Computed values

With DFT (r2SCAN), we obtain for CdPd3S4 [Pm-3n] a magnetic moment of 0.00 μB/formula unit. With r2SCAN+U, we obtain for GaAlCr2O6 [R3] a net magnetic moment of 6.0 μB/formula unit. Calculations on Ti2Ir2Co2ZnAl [P-4m2] with MS0 (remark: other calculations of this phase find no net moment) yield a magnetic moment of 1.04 μB/formula unit. With r2SCAN+rVV10, we obtain for HgI7 [P-1] a net moment per formula unit of 0.00 μB. Calculations on Ba2SrMn3O7 [Pmmm] with DFT (r2SCAN) (remark: another spin order may be lower) yield a total magnetic moment per formula unit of 12.71 μB. With LAK, we obtain for Fe2Mn [I4/mmm] (remark: doubtful: it relaxed to a cell whose proportions differ from the given one's by over 8%; other calculations of this phase find no net moment) a magnetic moment of 9.44 μB per formula unit. With r2SCAN+U, we obtain for CaTi2O4 [I41/a] a net moment of 0.00 μB/formula unit. Calculations on Cu2MnSbS4 [I-42m] with DFT (r2SCAN) yield a net moment per formula unit of 4.14 μB. Calculations on NaCuFe2S4 [Cm] with r2SCAN+rVV10 yield a total magnetic moment of 0.00 μB per formula unit. With DFT (r2SCAN), we obtain for ZnScON [P3m1] a total magnetic moment of 0.00 μB/formula unit. Calculations on lanthanum magnesium titanate [P21/m] with DFT-PBEsol yield a total magnetic moment of 0.00 μB per formula unit. With hybrid DFT (HSE06), we obtain for CsHgCl3 [Pmm2] a magnetic moment per formula unit of 0.00 μB. Calculations on Cu2HgSnTeSe3 [Cm] with r2SCAN+rVV10 yield a total magnetic moment of 0.00 μB/formula unit. Calculations on MgSc3Co2 [P4/mmm] with DFT (r2SCAN) yield a magnetic moment of 1.07 μB/formula unit. Calculations on Na3Dy4Cu24PdO32 [Cm] with r2SCAN+U (remark: 4f moments left out) yield a magnetic moment per formula unit of 1.00 μB. Calculations on Ni3CuPt2 [C2/m] with DFT (r2SCAN) yield a magnetic moment of 2.85 μB/formula unit. With r2SCAN+rVV10, we obtain for Lu3Pd2Ga9 [Immm] a net magnetic moment of 0.00 μB per formula unit. With r2SCAN+U, we obtain for TiW2O5(PO4)2 [P21] a magnetic moment per formula unit of 0.00 μB. With DFT-PBEsol, we obtain for NaMoF6 [Fm-3m] a magnetic moment per formula unit of 1.00 μB. With r2SCAN+rVV10, we obtain for potassium molybdate [Fd-3m] a total magnetic moment per formula unit of 0.00 μB. Calculations on zinc antimonite [Pbcm] with r2SCAN+rVV10 yield a magnetic moment of 0.00 μB/formula unit. With r2SCAN+rVV10, we obtain for Zn5Te3Se2 [P21] a net moment per formula unit of 0.00 μB. With DFT-PBE, we obtain for Nb9Co4Si [I4/mcm] a total magnetic moment per formula unit of 0.00 μB. Calculations on HfBeZn [P63/mmc] with DFT (r2SCAN) yield a net moment per formula unit of 0.00 μB. With PBE+U, we obtain for AgCrS2O8 [C2/m] (remark: other calculations of this phase find no net moment) a magnetic moment of 3.0 μB per formula unit. Calculations on SbMnO3 [I4mm] with rev-vdW-DF2 yield a magnetic moment of 0.01 μB per formula unit. Calculations on CoNiSn [P3m1] with DFT-PBE (remark: another spin order may be lower) yield a net moment of 0.70 μB/formula unit. Calculations on Ni3Pd3BAs2 [P-62m] with DFT (r2SCAN) yield a net moment of 0.00 μB/formula unit. With PBE+U, we obtain for CuCdFeF6 [P-31c] (remark: another spin order may be lower) a magnetic moment of 5.00 μB per formula unit. Calculations on Co4GaAlSn2 [Pmmm] with hybrid DFT (HSE06) (remark: another spin order may be lower) yield a total magnetic moment of 3.56 μB per formula unit. Calculations on PrMgCo4 [F-43m] with DFT (r2SCAN) (remark: 4f moments left out) yield a total magnetic moment per formula unit of 5.60 μB. Calculations on CsFeI3 [C2/m] with SCAN+rVV10 (remark: another spin order may be lower) yield a magnetic moment per formula unit of 4.0 μB.